Yb6RuO12 (R-3) by DFT-r2SCAN => closest Ru–O contact distance 1.97 Å, closest Yb–O contact distance 2.14 Å
La8CuAl2 (C2/m) by DFT-r2SCAN => closest La–Cu contact distance 3.06 Å, closest La–Al contact distance 3.23 Å
Ce1 S8 Tl4 Y3 (R3̄m) by r2SCAN+rVV10 => closest Y–S contact distance 2.75 Å, closest Ce–S contact distance 2.83 Å, closest Tl–S contact distance 3.17 Å
Bi1 Ca4 N1 Te1 (Cmcm) by r2SCAN+rVV10 => closest Ca–N contact distance 2.39 Å, closest Ca–Bi contact distance 3.21 Å, closest Ca–Te contact distance 3.26 Å
As1 Co2 Sb1 (Pmma) by DFT-r2SCAN => closest Co–As contact distance 2.47 Å, closest Co–Sb contact distance 2.50 Å
Ba1 I8 Pb1 Sr2 (P2/m) by r2SCAN+rVV10 => closest Pb–I contact distance 3.21 Å, closest Sr–I contact distance 3.27 Å, closest Ba–I contact distance 3.41 Å
Al4 Ge4 La3 (C2/m) by DFT-r2SCAN => closest Al–Ge contact distance 2.47 Å, closest La–Ge contact distance 3.20 Å
SnSiTe3 (C2/m) by r2SCAN+rVV10 => closest Si–Te contact distance 2.51 Å, closest Sn–Te contact distance 2.90 Å
Ga9 Rh2 (Pc) by DFT-r2SCAN => closest Rh–Ga contact distance 2.47 Å
Ru2 Sn1 Y2 (C2/c) by DFT-r2SCAN => shortest Ru–Ru distance 2.39 Å, closest Ru–Sn contact distance 2.72 Å, closest Y–Ru contact distance 2.97 Å
Rh1 Sb1 Y1 (Pnma) by DFT-r2SCAN => closest Rh–Sb contact distance 2.64 Å, closest Y–Rh contact distance 3.08 Å
TlMnCrCl6 (P312) by r2SCAN+U+rVV10 => closest Cr–Cl contact distance 2.36 Å, closest Mn–Cl contact distance 2.53 Å, closest Tl–Cl contact distance 3.14 Å
C₁₀H₉BrO₂ (P1̄) by r2SCAN+rVV10 => closest H–O contact distance 1.01 Å, closest C–H contact distance 1.08 Å, closest C–O contact distance 1.25 Å, shortest C–C distance 1.36 Å, closest C–Br contact distance 1.90 Å
Nb2 Rb3 S11 (P2₁/c) by r2SCAN+rVV10 => shortest S–S distance 2.08 Å, closest Nb–S contact distance 2.22 Å, closest Rb–S contact distance 3.24 Å
Ca2ZrPt4Ge3 (P-4m2) by DFT-r2SCAN => closest Pt–Ge contact distance 2.45 Å, closest Zr–Pt contact distance 2.68 Å, closest Ca–Ge contact distance 3.13 Å
Ba1 La5 Se6 (C2/m) by r2SCAN+rVV10 => closest La–Se contact distance 3.01 Å, closest Ba–Se contact distance 3.15 Å
NpAl3 (Pm-3m) by DFT-r2SCAN => closest Np–Al contact distance 3.02 Å
Cu1 Si1 Y1 (P4/nmm) by DFT-r2SCAN => closest Cu–Si contact distance 2.50 Å, closest Y–Cu contact distance 2.92 Å
Ca1 Pt2 Si1 Sn1 (P4/nmm) by DFT-r2SCAN => closest Pt–Si contact distance 2.33 Å, closest Pt–Sn contact distance 2.75 Å, closest Ca–Pt contact distance 3.25 Å
Br8 Cd1 Cs1 Mn2 (P3̄) by r2SCAN+U+rVV10 => closest Mn–Br contact distance 2.45 Å, closest Cd–Br contact distance 2.76 Å, closest Cs–Br contact distance 3.83 Å
LiHCO3 (P-1) by r2SCAN+rVV10 => closest H–O contact distance 1.02 Å, closest C–O contact distance 1.26 Å, closest Li–O contact distance 1.94 Å
Sc6MgIn (P4/mmm) by DFT-r2SCAN => closest Sc–In contact distance 3.20 Å, shortest Sc–Sc distance 3.20 Å, closest Sc–Mg contact distance 3.21 Å
Y6Ag2Ge (P-62m) by DFT-r2SCAN => closest Y–Ge contact distance 2.94 Å, closest Y–Ag contact distance 3.13 Å
B2 Cs2 O6 Ti1 (R3̄m) by DFT-r2SCAN => closest B–O contact distance 1.38 Å, closest Ti–O contact distance 1.97 Å, closest Cs–O contact distance 2.94 Å